Compound	Symmetry	System	Theory	Remark	Result
TaNi₅ intermetallic	C2/m, No. 12	(100) surface, 11.4 Å film	optB88-vdW	doubtful: it includes the strain energy of another functional's geometry	surface energy 2.77 J/m2
F₇LaSi	P2₁/c, No. 14	at 300 K	r²SCAN	-	cubic forces at classical thermal displacements percent of harmonic 14; four phonon percent of heat carrying phonons scattering 21; tunnelling percent of conductivity 24
As₃NbOSr₃	Pnma, No. 62	-	HSE06	-	calculated least direct gap 1.80 eV; calculated band gap with spin-orbit coupling 1.73 eV
LaO₂ScTe	Cmcm, No. 63	-	r²SCAN	-	electron density of states mass 3.3 m_e; effective density of conduction states at 300 K 1.5e+20 per cm³; distance to the next conduction band 0.19 eV; hole mass 0.53 m_e; hole density of states mass 2.8 m_e; effective density of valence states at 300 K 1.2e+20 per cm³